First-principles data

According to r2SCAN meta-GGA, Sr2Zn7 [R-3m] has a 4d-projected local density of states at the Fermi level per eV per strontium atom of 0.73 and a 3d-projected local density of states at the Fermi level per eV per zinc atom of 0.007.

At the HSE06 hybrid DFT level, Ca2Ni2Sn [#65] shows a computed VBM–CBM gap of 0.00 eV.

According to r²SCAN+rVV10, potassium tetrathiophosphate [#62] (for T = 300 K) has a percentage ratio of third-order to harmonic forces under classical thermal sampling of 20, a percentage of the inverse lifetime of heat-carrying phonons due to four-phonon collisions of 17 and a percentage contribution of tunneling to thermal conductivity of 40.

According to r2SCAN meta-GGA, MnPtCr2O8 [#65] has a Curie point Tc of 244 K, a magnetic ordering temperature in the mean-field approximation of 432 K, a Weiss temperature of 37 K and an energy span of the magnon dispersion of 240 meV.

At the BEEF-vdW level, La2CdZnAs2O2 [#115] shows an incompressibility of 63 GPa.

At the r2SCAN meta-GGA level, Er(SO4)(OH) [P21/c] shows a VB1–VB2 splitting of 0.00 eV.

At the r2SCAN meta-GGA level, thallium(I) arsenate [#173] shows an electron Fröhlich parameter αe of 2.31, a polaron binding energy for electrons of 65 meV, an electron polaron mass of 0.62 m₀, a valence-band Fröhlich constant of 4.48, a polaron binding energy for holes of 132 meV and a hole polaron effective mass of 5.2 m₀.

At the r²SCAN+U level, La2CoPdO6 [#148] shows an energy above the convex hull of 0.0 meV/atom and a mass density of 7.25 g/cc.

According to r²SCAN+rVV10, MnPa2S6 [#58] has an energy above the convex hull of 71 meV/atom, a cohesive energy of 5.52 eV/atom, a mass density of 5.32 g/cc and a DFT+SOC formation energy of -1.571 eV/atom.

According to r²SCAN+rVV10, AuSn (10-11) [P6_3/mmc] deposited on Ti4O5 (001) [I4/m] has an ideal work of separation of 1.42 J m-2, a shortest distance across the interface of 2.62 Å and a contact potential difference (CPD) of 2.34 eV.

According to r2SCAN meta-GGA, platinum digermanide [#58] ((001) in-plane biaxial strain of +2%) has a wavenumber of the lowest-lying optical phonon at the Brillouin zone centre (negative if imaginary) of 80.36 1/cm.

According to M08-HX, otavite (CdCO3) [R-3c] (at 3 GPa) has a computed VBM–CBM gap of 8.25 eV.

According to r2SCAN meta-GGA, Y4Ru3Ga [P4/mmm] has an interband contribution to ε2 at 3 eV of 12 and an interband contribution to ε2 at 5 eV of 10.

According to r2SCAN meta-GGA, BaBPO5 [P3121] (at 600 K) has a wavenumber below which vibrational modes carry 50% of the heat current of 77 1/cm and a wavenumber below which vibrational modes carry 90% of the heat current of 702 1/cm.

At the r²SCAN + SOC level, Ta2MnFe [#225] shows an orbital magnetic moment of iron with spins along c of 0.038 μB, an orbital moment of Mn for a-axis magnetisation of -0.004 μB and an orbital moment of Fe for a-axis magnetisation of 0.038 μB.

At the r²SCAN+rVV10 level, C8H18Cd2Cl4N2O6 [P21/c] shows an incompressibility of 25 GPa.

At the r²SCAN shifted to the HSE06 gap level, Rb3Cd2SbO6 [#12] shows a refractive index extrapolated to infinite wavelength of 1.88, an electronic dielectric constant of 3.55, a refractive index n (λ = 589 nm) of 1.92, a birefringence Δn at long wavelengths of 0.062, a double refraction for 589 nm light of 0.069 and an Abbe value of 30.

At the r²SCAN with HSE06 band edges level, B on C's site in ScAl3C3 [P63/mmc] (site 4f at 1/3 2/3 0.09, in the growth that favours it most) shows an energy of formation for net charge +1 with the electron chemical potential at the VBM of 1.48 eV, an energy of formation for net charge 0 with the electron chemical potential at the VBM of 1.35 eV and an energy of formation for net charge -1 with the electron chemical potential at the VBM of 1.39 eV.

According to r2SCAN meta-GGA, Ce2Ir3Si5 [Ibam] has a resistivity–mean free path product along the worst axis of 91.7 ×10⁻¹⁶ Ω m².

According to a learned potential, amorphous Sb18Te48.4Se33.6 has a ρ of 5.499 g/cc, an atomic number density of 30.051 atoms/nm³ and a mean coordination number ⟨r⟩ of 2.561.

According to r²SCAN+rVV10, Na3SiTe3 [#14] has an effective mass of electrons along the crystallographic b axis of 0.48 m₀, a conduction-band effective mass normal to the (001) plane of 0.75 m₀ and an electron effective mass along [100] of 1.1 m₀.

At the r2SCAN meta-GGA level, the O 1s photoelectron line of nickel orthovanadate [#64] (reference: IrO2, in space group 136) shows a core-electron binding energy (CEBE) measured from the VB top of 528.82 eV, a ΔBE of -1.18 eV, a core-level binding energy shift due to initial-state effects of -2.18 eV and a final-state part of the XPS binding energy shift of 1.00 eV.

According to r²SCAN with HSE06 band edges, Mg vacancy in normal spinel Mg2TiO4 [Fd-3m] has a zero-phonon line (ZPL) for electron capture at q = -1 of 4.38 eV, a Franck–Condon shift for electron capture at charge -1 of 1.05 eV, an average phonon energy for electron capture in charge state -1 of 74 meV, a lower-bound Huang-Rhys factor for capture of an electron by the defect with charge -1 of 14.1, a classical barrier for nonradiative electron capture in the -1 charge state of 2.64 eV and a peak photon energy emitted if electron capture by the -1 charge state is radiative of 3.33 eV.

According to r2SCAN meta-GGA, Gd4GeO8 [#62] has a single-crystal elastic constant C11 of 117 GPa, a single-crystal elastic constant C12 of 88.5 GPa, a single-crystal elastic constant C13 of 107 GPa, a single-crystal elastic constant C22 of 222 GPa, a single-crystal elastic constant C23 of 93.9 GPa and a single-crystal elastic constant C33 of 265 GPa.

At the r²SCAN+rVV10 with HSE06 band edges level, Sr_Ag in Ag3NbS4 [#215] (in the growth regime where the defect forms most readily) (remark: further charges may be stable) shows a ΔHf (EF = E_VBM + Eg/2) of 1.64 eV.

At the HSE06 + SOC level, the AlN/AlxGa1−xN (x = 0.8125) interface grown on AlN(0001) (remark: this method failed a lab check: barrier for holes) shows a valence band discontinuity ΔEv (positive if higher in AlN) of -0.088 eV.

At the HSE06 hybrid DFT level, GaCrMoO6 [#102] shows a computed min. direct gap of 2.25 eV.

According to r²SCAN + SOC, Cs2Ni3Se4 [Fmmm] (remark: The undoped crystal's own electrons and holes change the coefficient by 10 μV/K or more up to 10¹⁸ per cm³ at 600 K and up to 10¹⁹ at 900 K, and the second set's often at heavier doping and lower temperature too. Those values, of which some even have their sign reversed, hang on the gap, and on giving electrons and holes the same relaxation time. r2SCAN usually makes a gap too narrow. HSE06 gives these bands a gap of 1.93 eV) has a ratio of electrical conductivity to relaxation time at 600 K without doping of 0.0049 ×10¹⁸ per Ω m s and a ratio of electrical conductivity to relaxation time at 900 K without doping of 0.11 ×10¹⁸ per Ω m s.

At the r2SCAN meta-GGA level, ZrAlSb2 [#38] shows a cell volume per atom of 23.0 Å3/atom.

According to r2SCAN meta-GGA, PtRhB2 [#119] (under 3 GPa pressure) has a volume change of -1.601 %.

At the HSE06 hybrid DFT level, NaPuGe2Br8 [#10] shows a computed min. direct gap of 2.73 eV.

According to vdW-DF-C09, Zr6GeSb2 [#157] has a DOS within ~0.4 eV of EF of 0.631 states/eV per atom.